First-principles data

r2SCAN predicts that Rh6 Si4 U1 in P-6m2 has a magnetization M of 0.2 Bohr magnetons per atom.
PBEsol predicts that In1 Pd1 Ti6 in Pm-3 has a formation energy per atom of -0.3 eV atom⁻¹.
r2SCAN predicts that Au12 Cu3 V1 in P4/mmm has an EFG tensor eigenvalue V_zz for V of 2.28 ×10²¹ V/m², an EFG asymmetry parameter η at the V site of 0.00, a V quadrupolar coupling magnitude of 2.87 MHz and a highest nuclear quadrupole resonance frequency of vanadium of 0.615 MHz.
r2SCAN predicts that Ti8ZnC4 in C2/m has a L* value of 72, an a* coordinate in CIELAB color space of 1, a CIELAB b* of 2 and a CIELAB chroma of 3.